Simulation summary

Task: estimate the DFT-PBEsol result for InCuO (space group R-3m).
Answer: cell volume per atom 16 Å³ per atom

Task: estimate the DFT-r2SCAN result for Y₃Mg₃RhCuAl (space group P-6).
Answer: computed E_gap 0.0 eV

Task: estimate the DFT-r2SCAN result for Mg₃Ir₄Al₇ (space group C2/m).
Answer: Drude plasma frequency 3.68 eV, root-mean-square Fermi velocity 5.12 ×10⁵ m/s, product of resistivity and mean free path 20.1 ×10⁻¹⁶ Ω m², minimum plasma frequency 2.16 eV, highest plasma frequency ωp in any direction 5.03 eV and figure of merit ρλ along the optimal transport axis 11.7 ×10⁻¹⁶ Ω m²

Q: What does DFT-HSE06 give for Sr₃PbO₄ (space group R3m) (carriers: holes)?
A: The hole effective mass along the lightest direction (HSE06, no SOC) is 0.32 m0, the HSE06 hole effective mass along the heaviest direction without SOC is 0.37 m0, the assured HSE06 hole DOS effective mass without spin-orbit coupling is 0.34 m0, the hole Fermi surface complexity factor (HSE06, no SOC) is 0.90, the assured Nv*K* for holes (HSE06, no SOC) is 0.90 and the smallest direct gap between the top valence band and the next lower band near the valence band maximum (HSE06, no spin-orbit coupling) is 2.81 eV.

Task: estimate the DFT-r2SCAN result for Dy₃GaO₆ (space group Cmc2₁).
Answer: 1D u_rms(Dy) at 0 K 0.030 Å, 1D u_rms(Ga) at 0 K 0.036 Å and 1D u_rms(O) at 0 K 0.054 Å

Task: estimate the DFT-HSE06 result for W₃Ru (space group Immm) (on the lattice of V3Ru).
Answer: frequency of the lowest Γ-point optical mode (negative values denote imaginary frequencies) 135.7 cm⁻¹

Task: estimate the DFT-r2SCAN result for half-Heusler FeZrTe.
Answer: Fröhlich coupling constant α for electrons 0.430, polaron binding energy for electrons 17 meV, electron effective mass including polaronic renormalisation 0.86 m0, hole polaron coupling constant (Froehlich alpha) 0.456, h⁺ polaron binding energy 18 meV and hole polaron effective mass 1.1 m0

Q: What does DFT-r2SCAN give for pseudo-orthorhombic CaAl₂Si₂O₈?
A: The ε∞ is 2.48, the ionic contribution to the dielectric constant is 3.49, the refractive index n is 1.58, the birefringence Δn is 0.034, the optical reflectivity at photon energies below Eg is 0.050 and the electronic polarisability is 13.5 Å³ per formula unit.
In the lab, CaAl2Si2O8 (P21) shows a refractive index of 1.552 (svyatoslavite, at 589 nm, least principal value). In the lab, CaAl2Si2O8 (anorthite, P-1) shows a size of the birefringence of 0.013 (single crystal, at 589 nm).

Q: What does r2SCAN+rVV10 give for Fm-3m YH2(111) on Fm-3m CoSi2(111)?
A: The work of separation is 2.87 J/m2, the shortest film–substrate distance is 2.95 Å and the contact potential difference is -2.38 eV.

Task: estimate the DFT-PBEsol result for the neutral point defect V_{O} in LaCu₂O₄ (space group I4₁/a) (28-atom cell).
Answer: DOS within ~0.4 eV of EF 0.398 states/eV per atom, spin polarization P close to the Fermi level 13.84 %, M_tot per cell 1.774 Bohr magnetons and largest single-site spin moment (m_max) 0.290 Bohr magnetons

Task: estimate the DFT-r2SCAN result for Ca₂Au₄AlSi₃ (space group P-4m2).
Answer: C11 157 GPa, C12 55.6 GPa, C13 86.3 GPa, C33 157 GPa, C44 42.3 GPa and C66 31.8 GPa

Q: What does DFT-r2SCAN give for Ca₈PdN₄ (space group F-43m)?
A: The electron DOS effective mass is 8.4 m0, the electron effective density of states (Nc) at 300 K is 6.2e+20 cm⁻³, the energy of the next conduction band above the lowest one is 0.00 eV, the effective hole mass is 0.18 m0, the hole density-of-states effective mass is 0.14 m0 and the valence-band effective DOS at 300 K is 1.4e+18 cm⁻³.

Q: What does DFT-r2SCAN give for hcp Fe?
A: The maximum local magnetic moment is 2.87 Bohr magnetons, the magnetic polarization J is 2.65 T, the absolute value of the spin polarization at EF is 74 % and the energy by which FM order is favored over the best competing order is 110 meV per magnetic atom.
Measurements on Fe (Im-3m) find a saturation magnetisation of 2.145 T (300 K). Measurements on Fe (fcc, Fm-3m) find an ordered moment of 0.7 μB (for Fe, metastable fcc phase).

Q: What does r2SCAN+D3(BJ)-ATM give for InAl₂B₅N₈ (space group P3m1) (on the lattice of GaAl2B5N8)?
A: The DOS within ~0.4 eV of EF is 0.191 states/eV per atom.

Task: estimate the r2SCAN+rVV10 result for PbSe (space group Cm).
Answer: computed dE_g^dir/d ln V 3.07 eV and B 30.4 GPa
In experiments on PbSe (phase not stated), the bulk modulus is 54.1 GPa (298 K, adiabatic).

Task: estimate the DFT-r2SCAN result for CaPt5As2 (space group Immm).
Answer: g(EF) 0.54 per eV per atom

Task: estimate the PET-MAD-S 1.6 (machine-learned potential) result for the point defect Nb_{Ti} (8-fold site) in Ti₅Ge₃ (space group P6₃/mcm) (1 in 20).
Answer: substitution energy 0.3 eV

Task: estimate the DFT-PBEsol result for Y₄AsTe₃ (space group Cmmm).
Answer: formation energy -1.5 eV per atom

Task: estimate the DFT-HSE06 result for K₂Ag₄BiAs (space group Pmm2).
Answer: frequency of the lowest Γ-point optical mode (negative values denote imaginary frequencies) 41.50 cm⁻¹

Q: What does DFT-r2SCAN give for Hf₂Ru₅SiB₂ (space group P4/mbm) (remark: metallic, and in good metals electrons carry most of the heat)?
A: The B/G is 1.90, the longitudinal sound velocity vL is 6.26 km/s, the shear wave velocity is 3.48 km/s, the average speed of sound is 3.88 km/s, the Debye temperature (ΘD) is 492 K and the lower limit of lattice thermal conductivity is 1.3 W/(m K).

Task: estimate the DFT-r2SCAN result for Np₂O₂Te (space group I4/mmm).
Answer: effective mass of electrons 2.50 m0

Q: What does r2SCAN+rVV10 give for Cs₄CeAc₃S₈ (space group R-3m)?
A: The spacing between the uppermost valence band and the next one of like spin is 1.90 eV and the E_VBM − E_VBM(opposite spin) is 1.92 eV.

Task: estimate the DFT-r2SCAN result for LaMg₆Sn₆ (space group Immm).
Answer: La 5d PDOS at EF (states/eV/La atom) 0.39, La 4f PDOS at EF (states/eV/La atom) 0.14, Sn 5s PDOS at EF (states/eV/Sn atom) 0.037 and Sn 5p PDOS at EF (states/eV/Sn atom) 0.51

Q: What does r2SCAN+rVV10 give for Ca₂Ni₃O₈ (space group C2/m)?
A: The cell volume per atom is 11 Å³ per atom.